DFT results

- Al$_{2}$FeRh [I4/mmm]: r2SCAN shear modulus 94 GPa, Young's modulus 237 GPa
- GaHfPt$_{6}$ [P4/mmm]: r2SCAN volume 15.5 Å³ per atom
- MgS0.6875Se0.3125/Hg0.1875Cd0.8125S on ZnSe(110): HSE06 + spin-orbit coupling electron barrier from the first layer into the second -1.482 eV, hole barrier from the first layer into the second -0.857 eV, calculated first layer's gap 3.992 eV, calculated second layer's gap 1.653 eV
- ScV3O9 [C2/c], (10-1) surface, ending in half a plane of O over VO, O and O: r2SCAN surface energy 0.65 J/m²
- wurtzite AlN [P63mc], S on N's site, in the growth that favours it most: r2SCAN with HSE06 band edges (remark: further charges may be stable) formation energy with Fermi level in mid gap 1.13 eV
- Ag3InF6 [P42/mcm]: r2SCAN electronic permittivity by r2SCAN 3.17
- Ba$_{2}$Bi$_{2}$SSc$_{2}$ [I4/mmm]: r2SCAN+rVV10 density 6.18 g/cm³
- amorphous hafnium zirconium oxynitride (Hf$_{0.59}$Zr$_{0.41}$O$_{1.021}$N$_{0.653}$): r2SCAN+rVV10 (remark: a learned potential made the glass) Cahill-Pohl minimum thermal conductivity at 300 K 0.96 W/(m K), Cahill-Pohl minimum thermal conductivity at high temperature 1.1 W/(m K), longitudinal speed of sound 5.18 km/s, transverse speed of sound 2.73 km/s
- K$_{3}$NaO$_{8}$W$_{2}$ [C2/c], electron transport: r2SCAN + spin-orbit coupling (remark: The electrons are so heavy that they may hop rather than move in bands, which the calculation assumes) Seebeck coefficient at 300 K (doping 1e+18 per cm³) -674 μV/K, Seebeck coefficient at 300 K (doping 1e+19 per cm³) -475 μV/K, Seebeck coefficient at 300 K (doping 1e+20 per cm³) -278 μV/K, Seebeck coefficient at 300 K (doping 1e+21 per cm³) -83 μV/K
- Ba$_{3}$PSb$_{2}$ [P-62m], electron transport: r2SCAN + spin-orbit coupling (remark: The undoped crystal's own electrons and holes change the coefficient by 10 μV/K or more up to 10¹⁸ per cm³ at 600 K and up to 10¹⁹ at 900 K, and the second set's often at heavier doping and lower temperature too. Those values hang on the gap, and on giving electrons and holes the same relaxation time. r2SCAN usually makes a gap too narrow. HSE06 gives these bands a gap of 0.62 eV) highest power factor over relaxation time (with a coefficient of at least 100 microvolt per K, 300 K) 17 ×10¹⁰ W/(m K² s)
- RbAuNpS3 [Cmcm]: r2SCAN+rVV10 electron mass (along a) 1.8 m_e, electron mass (along c) 6.4 m_e, electron mass (along b) 42 m_e
- In7Se10 [R32]: r2SCAN+rVV10 gap slope with pressure -2.4 meV/GPa, calculated gap slope with log volume 0.05 eV, calculated least direct gap slope with log volume 0.11 eV, hydrostatic bulk modulus 21.4 GPa
- CMg$_{2}$OSc$_{6}$ [Fm-3m]: WC volume 18.4 Å³ per atom
- N$_{4}$TiZr$_{2}$ [Fd-3m]: r2SCAN net moment 0.00 μB per atom
- MgN$_{4}$Th$_{2}$Zn [Pmm2]: HSE06 energy of formation -1.10 eV per atom
- I41/amd ZrSiO4(110) on Pnma TlAgTe(001): r2SCAN+rVV10 work of separation 0.381 J/m², shortest distance across 2.45 Å, interface dipole 0.676 eV
- KYbP$_{2}$O$_{7}$·2H$_{2}$O [P2$_{1}$/c]: r2SCAN other spins edge below the valence band top 0.14 eV, other spins edge above the conduction band bottom 4.60 eV
- Pd2Ag [I4/mmm], (103) surface, ending in Pd2Ag over Pd2Ag: r2SCAN tensile surface stress averaged over directions 2.0 N/m
- La5Cu4Zn [P4/mmm]: r2SCAN mean Bader charge (La) 1.19 e, mean Bader charge (Cu) -1.22 e, mean Bader charge (Zn) -1.11 e
- HgI$_{2}$Pb [R3m]: r2SCAN+rVV10 band centre from the valence band top (filled shells, I 5p) -2.23 eV
- NaAgGa2Te4 [I-4], -0.75% biaxial strain in the (001) plane: GLLB-SC calculated band gap 1.54 eV
- Ge$_{2}$Mn$_{6}$ScSn$_{4}$ [P6/mmm]: r2SCAN net moment 0.00 μB per atom
- manganese silicon nitride [Pna2$_{1}$], neutral Mn-site vacancy, Mn-rich: r2SCAN unrelaxed formation energy 4.46 eV
- Al$_{2}$MgSe$_{2}$Te$_{2}$ [P1]: r2SCAN+rVV10 field gradient Vzz (Mg) 0.54 ×10²¹ V/m², field gradient's asymmetry (Mg) 0.33, quadrupole coupling size (Mg) 2.59 MHz, highest NQR line (Mg) 0.760 MHz
- Fe2P-type CoNiP: r2SCAN volume 10.5 Å³ per atom
- gallium oxychloride [Pmmn], at 600 K: r2SCAN+rVV10 frequency below which heat is carried (50%) 61 cm-1, frequency below which heat is carried (90%) 253 cm-1
- magnesium selenide [R3m], at 300 K: r2SCAN+rVV10 lattice thermal conductivity (a) 20 W/(m K), lattice thermal conductivity (b) 20 W/(m K), lattice thermal conductivity (c) 19 W/(m K)
- CSi$_{3}$Tb$_{5}$ [P6$_{3}$/mcm]: r2SCAN states at the Fermi level 0.76 per eV per atom
- B$_{2}$Ba$_{2}$ClO$_{6}$Yb [P2$_{1}$/m]: r2SCAN elastic constant (C46) -18.3 GPa
- MgY2Ag [P4/mmm]: PBEsol elastic constant C13 40.56 GPa, elastic constant C33 71.26 GPa, elastic constant C44 35.55 GPa, Poisson's ratio (Hill average) 0.284, longitudinal speed of sound in a polycrystal 4.178 km/s, transverse speed of sound in a polycrystal 2.295 km/s
- CuMg$_{2}$Zn$_{2}$ [Pmmn]: r2SCAN plasma frequency 6.61 eV, rms Fermi velocity 9.88 ×10⁵ m/s, resistivity times mean free path 11.8 ×10⁻¹⁶ Ω m², lowest plasma frequency 5.85 eV, highest plasma frequency 7.57 eV, resistivity times mean free path along best axis 9.26 ×10⁻¹⁶ Ω m²
- MnRu$_{2}$Ti$_{3}$ [P4/mmm]: r2SCAN net moment 0.00 μB per atom